Computed values

## Ag1 Cr2 Cu1 O4 (P-6m2, No. 187)
r2SCAN+U results
m*_DOS (electrons): 6.0 mₑ
effective DOS Nc (T = 300 K): 3.7e+20 cm⁻³
spacing of the two lowest conduction bands in the spin channel of the CBM: 0.00 eV
hole effective mass: 3.4 mₑ
m*_DOS,h: 18 mₑ
effective density of states at the valence band edge at 300 K: 1.9e+21 cm⁻³

## C7H14Br2O3 (Pmn21)
r2SCAN+rVV10 results
m*_DOS (electrons): 4.3 mₑ
effective DOS Nc (T = 300 K): 2.3e+20 cm⁻³
E_CB2 − E_CB1: 0.00 eV
hole effective mass: 2.2 mₑ
m*_DOS,h: 7.7 mₑ
effective density of states at the valence band edge at 300 K: 5.3e+20 cm⁻³

## GaTaO4 (C2/m)
r²SCAN results
m*_DOS (electrons): 4.8 mₑ
effective DOS Nc (T = 300 K): 2.6e+20 cm⁻³
E_CB2 − E_CB1: 0.31 eV
hole effective mass: 3.6 mₑ
m*_DOS,h: 11 mₑ
effective density of states at the valence band edge at 300 K: 8.8e+20 cm⁻³

## Ag3 Cl6 Sc1 (R-3, No. 148)
r²SCAN results
m*_DOS (electrons): 8.0 mₑ
effective DOS Nc (T = 300 K): 5.7e+20 cm⁻³
E_CB2 − E_CB1: 0.05 eV
hole effective mass: 2.7 mₑ
m*_DOS,h: 7.7 mₑ
effective density of states at the valence band edge at 300 K: 5.4e+20 cm⁻³

## Br5 Cs1 Pu1 (P-1, No. 2)
r2SCAN+rVV10 results
m*_DOS (electrons): 12 mₑ
effective DOS Nc (T = 300 K): 9.8e+20 cm⁻³
spacing of the two lowest conduction bands in the spin channel of the CBM: 0.00 eV
absolute energy difference between the majority- and minority-spin conduction band edges: 1.14 eV
hole effective mass: 2.2 mₑ
m*_DOS,h: 2.4 mₑ

## Hf1 K2 Pb1 Te4 (P2/m, No. 10)
r2SCAN+rVV10 results
m*_DOS (electrons): 1.7 mₑ
effective DOS Nc (T = 300 K): 5.7e+19 cm⁻³
E_CB2 − E_CB1: 1.02 eV
hole effective mass: 0.46 mₑ
m*_DOS,h: 0.58 mₑ
effective density of states at the valence band edge at 300 K: 1.1e+19 cm⁻³

## Bi2 Li3 Se6 Y1 (C2/m, No. 12)
r²SCAN results
m*_DOS (electrons): 0.92 mₑ
effective DOS Nc (T = 300 K): 2.2e+19 cm⁻³
E_CB2 − E_CB1: 0.50 eV
hole effective mass: 0.41 mₑ
m*_DOS,h: 0.58 mₑ
effective density of states at the valence band edge at 300 K: 1.1e+19 cm⁻³

## magnesium scandium selenide (I-42d, No. 122)
r²SCAN results
m*_DOS (electrons): 2.3 mₑ
effective DOS Nc (T = 300 K): 8.5e+19 cm⁻³
E_CB2 − E_CB1: 0.11 eV
hole effective mass: 0.52 mₑ
m*_DOS,h: 0.52 mₑ
effective density of states at the valence band edge at 300 K: 9.4e+18 cm⁻³

## Pd1 Ru1 Sb2 Ti2 (I-42d, No. 122)
r²SCAN results
m*_DOS (electrons): 2.3 mₑ
effective DOS Nc (T = 300 K): 8.8e+19 cm⁻³
E_CB2 − E_CB1: 0.00 eV
hole effective mass: 0.96 mₑ
m*_DOS,h: 2.9 mₑ
effective density of states at the valence band edge at 300 K: 1.2e+20 cm⁻³

## Ca3Cd3PdO8 (R-3m)
r²SCAN results
m*_DOS (electrons): 2.0 mₑ
effective DOS Nc (T = 300 K): 6.9e+19 cm⁻³
E_CB2 − E_CB1: 0.69 eV
hole effective mass: 1.5 mₑ
m*_DOS,h: 2.8 mₑ
effective density of states at the valence band edge at 300 K: 1.2e+20 cm⁻³

## MnSO3·3H2O (P2_12_12_1, No. 19)
r2SCAN+U+rVV10 results
m*_DOS (electrons): 2.0 mₑ
effective DOS Nc (T = 300 K): 7.2e+19 cm⁻³
spacing of the two lowest conduction bands in the spin channel of the CBM: 0.08 eV
hole effective mass: 39 mₑ
m*_DOS,h: 11 mₑ
effective density of states at the valence band edge at 300 K: 9.7e+20 cm⁻³

## Ag1 In1 La2 Se5 (Cmc2_1, No. 36)
r2SCAN+rVV10 results
m*_DOS (electrons): 0.34 mₑ
effective DOS Nc (T = 300 K): 5e+18 cm⁻³
E_CB2 − E_CB1: 0.34 eV
hole effective mass: 1.2 mₑ
m*_DOS,h: 2.2 mₑ
effective density of states at the valence band edge at 300 K: 8.4e+19 cm⁻³

## Li4 O6 Sc1 U1 (C2, No. 5)
r2SCAN+U results
m*_DOS (electrons): 18 mₑ
effective DOS Nc (T = 300 K): 1.9e+21 cm⁻³
spacing of the two lowest conduction bands in the spin channel of the CBM: 0.01 eV
absolute energy difference between the majority- and minority-spin conduction band edges: 0.10 eV
m*_DOS,h: 19 mₑ
effective density of states at the valence band edge at 300 K: 2e+21 cm⁻³

## Ba1 P3 Pa1 Zn1 (P2_1/m, No. 11)
r2SCAN+rVV10 results
m*_DOS (electrons): 0.75 mₑ
effective DOS Nc (T = 300 K): 1.6e+19 cm⁻³
E_CB2 − E_CB1: 0.12 eV
hole effective mass: 3.7 mₑ
m*_DOS,h: 4.0 mₑ
effective density of states at the valence band edge at 300 K: 2e+20 cm⁻³

## NaMnPaN3 (C2/m)
r²SCAN results
m*_DOS (electrons): 3.6 mₑ
effective DOS Nc (T = 300 K): 1.7e+20 cm⁻³
spacing of the two lowest conduction bands in the spin channel of the CBM: 0.41 eV
hole effective mass: 2.3 mₑ
m*_DOS,h: 4.7 mₑ
effective density of states at the valence band edge at 300 K: 2.6e+20 cm⁻³

## Ag6 F12 Ru1 (R-3, No. 148)
r²SCAN results
m*_DOS (electrons): 20 mₑ
effective DOS Nc (T = 300 K): 2.2e+21 cm⁻³
spacing of the two lowest conduction bands in the spin channel of the CBM: 0.17 eV
hole effective mass: 23 mₑ
m*_DOS,h: 23 mₑ
effective density of states at the valence band edge at 300 K: 2.7e+21 cm⁻³

## C10H14O2 (P21/c)
r2SCAN+rVV10 results
m*_DOS (electrons): 2.3 mₑ
effective DOS Nc (T = 300 K): 8.8e+19 cm⁻³
E_CB2 − E_CB1: 0.15 eV
hole effective mass: 7.5 mₑ
m*_DOS,h: 16 mₑ
effective density of states at the valence band edge at 300 K: 1.6e+21 cm⁻³

## As1 Cl2 Rb5 S4 (Amm2, No. 38)
r2SCAN+rVV10 results
m*_DOS (electrons): 2.1 mₑ
effective DOS Nc (T = 300 K): 7.8e+19 cm⁻³
E_CB2 − E_CB1: 1.59 eV
hole effective mass: 3.6 mₑ
m*_DOS,h: 4.6 mₑ
effective density of states at the valence band edge at 300 K: 2.5e+20 cm⁻³

## Na4ScRh3O8 (R-3m)
r²SCAN results
m*_DOS (electrons): 2.1 mₑ
effective DOS Nc (T = 300 K): 7.4e+19 cm⁻³
E_CB2 − E_CB1: 0.09 eV
hole effective mass: 5.9 mₑ
m*_DOS,h: 13 mₑ
effective density of states at the valence band edge at 300 K: 1.2e+21 cm⁻³

## K2BaPu3O12 (P-1)
r²SCAN results
m*_DOS (electrons): 6.4 mₑ
effective DOS Nc (T = 300 K): 4e+20 cm⁻³
spacing of the two lowest conduction bands in the spin channel of the CBM: 0.03 eV
absolute energy difference between the majority- and minority-spin conduction band edges: 0.06 eV
hole effective mass: 15 mₑ
m*_DOS,h: 10 mₑ

## Cr1 Er3 S6 (Pnnm, No. 58)
r²SCAN results
m*_DOS (electrons): 0.30 mₑ
effective DOS Nc (T = 300 K): 4e+18 cm⁻³
spacing of the two lowest conduction bands in the spin channel of the CBM: 0.24 eV
absolute energy difference between the majority- and minority-spin conduction band edges: 0.38 eV
hole effective mass: 0.84 mₑ
m*_DOS,h: 0.72 mₑ

## potassium silicide (P-43n, No. 218)
r²SCAN results
m*_DOS (electrons): 2.6 mₑ
effective DOS Nc (T = 300 K): 1e+20 cm⁻³
E_CB2 − E_CB1: 0.00 eV
hole effective mass: 1.3 mₑ
m*_DOS,h: 6.1 mₑ
effective density of states at the valence band edge at 300 K: 3.8e+20 cm⁻³

## KVNiAs2 (I-4m2)
r²SCAN results
m*_DOS (electrons): 3.2 mₑ
effective DOS Nc (T = 300 K): 1.5e+20 cm⁻³
spacing of the two lowest conduction bands in the spin channel of the CBM: 0.03 eV
hole effective mass: 1.6 mₑ
m*_DOS,h: 3.0 mₑ
effective density of states at the valence band edge at 300 K: 1.3e+20 cm⁻³

## La4 O2 S12 Ti5 (Amm2, No. 38)
r²SCAN results
m*_DOS (electrons): 2.0 mₑ
effective DOS Nc (T = 300 K): 7e+19 cm⁻³
spacing of the two lowest conduction bands in the spin channel of the CBM: 0.10 eV
absolute energy difference between the majority- and minority-spin conduction band edges: 0.33 eV
hole effective mass: 2.2 mₑ
m*_DOS,h: 1.6 mₑ